Computed values

DFT-PBEsol run on trigonal Cs3ErV2O8 (space group P-3m1) (remark: another spin order may be lower) finished: net magnetic moment = 3.00 μB/formula unit
r2SCAN+rVV10 run on tetragonal Th2UPdPt6 (space group I4/mmm) finished: net magnetic moment = 0.00 μB/formula unit